Calculated properties

Mn3Er2Si5 (space group P4/mnc, no. 128) | r²SCAN | number of 5d electrons per erbium atom in filled states: 2.5 | mean energy of the filled erbium 5d states measured from the Fermi level: -3.21 eV | number of 3d electrons per manganese atom in filled states: 5.9 | mean energy of the filled manganese 3d states measured from the Fermi level: -2.39 eV | number of 3p electrons per silicon atom in filled states: 2.9 | mean energy of the filled silicon 3p states measured from the Fermi level: -4.04 eV
R-3m Bi(01-12) on 4H SiC(11-20) | r2SCAN+rVV10 (remark: this method failed a lab check: work of separation) | work of separation: 1.20 J m-2